Calculated properties

According to r2SCAN+rVV10, K2VAs2 in Ibam (600 K) has a median speed (heat carriers along the best direction) of 2.4 km/s and a median lifetime (heat carriers along the best direction) of 2.3 ps.